Calculated properties

formula	symmetry	case	functional	median MFP of heat-carrying phonons [nm]	κ-weighted median phonon speed [km/s]	median τ of heat-carrying phonons [ps]
CrMoS₄	P6̄m2	at 600 K	r²SCAN+rVV10	56	3.8	11
InAlSb₂	P4̄m2	at 300 K	r²SCAN+rVV10	240	2.0	110
YbOCl	R3̄m	at 600 K	r²SCAN+rVV10	22	2.4	8.8
ferrotapiolite (FeTa₂O₆)	-	at 300 K	r²SCAN+U	24	2.9	6.5
Gd2Zr2O7	C2/m	at 600 K	r²SCAN	14	2.8	4.9
La3NiAlS7	P63	at 600 K	r²SCAN	23	2.5	7.1
Ca₄BiAsO	I4mm	at 600 K	r²SCAN	17	2.4	6.3
Ba₅Ru₂O₉Br₂	P6₃/mmc	at 300 K	r²SCAN	12	1.9	6.3
ZnInMoO4	Imma	at 600 K	r²SCAN+U	76	2.9	22
cuspidine-type Gd₄Ga₂O₉	-	at 300 K	r²SCAN	54	2.6	20
Ag₂PdPt₃S₈	P2/m	at 600 K	r²SCAN	40	2.0	17
Sr₂Mn₃(HPO₄)₂(PO₄)₂	P2₁/c	at 300 K	r²SCAN+U	6.9	2.6	2.5
SrAuO2	C2/m	at 300 K	r²SCAN	28	1.9	16
AgSnO(PO₄)	C2/c	at 300 K	r²SCAN	6.2	2.2	2.8
L21 Fe₂TiSi	-	at 600 K	r²SCAN	24	3.6	8.0
MoNi₄	I4/m	at 300 K	r²SCAN	15	2.6	6.8
Nb₂Co₂AlSb	I4̄2d	at 300 K	r²SCAN	68	3.3	18
Cu2MgO4	I41/amd	at 300 K	r²SCAN	45	4.1	11
Ni₂Te₃O₈	C2/c	at 300 K	r²SCAN+U	37	2.3	15
CsErSiS₄	P2₁2₁2₁	at 300 K	r²SCAN+rVV10	12	1.6	8.5
UP₂S₇	Fddd	at 600 K	r²SCAN+rVV10	28	1.9	13
OsSbTe	P21/c	at 300 K	r²SCAN	85	2.4	36
CuCrHfS4	Cm	at 300 K	r²SCAN	84	2.6	29
La₂SeSF₂	P4mm	at 300 K	r²SCAN	21	2.5	7.6